Calculated properties

the NbZn<sub>3</sub>/Ga<sub>2</sub>AsP(001) contact was studied in r²SCAN, where its interfacial energy equals 0.92 J m-2.
Within r²SCAN, TiSi on SiGe(001) is found to have an interfacial energy of 1.55 J m-2.
the YIr/Si(111) contact was studied in r²SCAN, where its interfacial energy equals -0.52 J m-2.
Within r²SCAN, the RhSn<sub>2</sub>/Si(001) contact is found to have an interfacial energy of 0.71 J m-2.
the V<sub>2</sub>C/AlGaSb<sub>2</sub>(001) contact was studied in r²SCAN, where its interfacial energy equals 1.17 J m-2.
Within r²SCAN, the ScSi/Si(111) contact, with segregated P is found to have an interfacial energy of 0.71 J m-2.
Within r²SCAN, ZrSi2 on CdTe(001) is found to have an interfacial energy of 0.05 J m-2.
the HfGa<sub>3</sub>/AlN(10-10) contact was studied in r²SCAN, where its interfacial energy equals 2.05 J m-2.
the In/GaP(110) contact was studied in r²SCAN, where its interfacial energy equals 0.41 J m-2.
the ZrSi/Ge(001) contact was studied in r²SCAN, where its interfacial energy equals 0.848 J m-2.
Within r²SCAN, the RhIn/N-terminated diamond(110) contact is found to have an interfacial energy of 5.94 J m-2.
LaPt5 on InGaP2(110) was studied in r²SCAN, where its interfacial energy equals 0.28 J m-2.